Calculated properties

According to PBEsol, Pt2SSe in P-4m2, no. 115 has a unit-cell volume of 79.00 Å³, a number of formula units Z of 1 and a volume per atom of 19.75 Å³.
At the PET-OMat-S (machine-learned potential) level, Sn2Ge2SSeTe2 in R3m, no. 160 shows a unit-cell volume (hexagonal axes, 24 atoms) of 662.6 Å³ and a volume per atom of 27.61 Å³.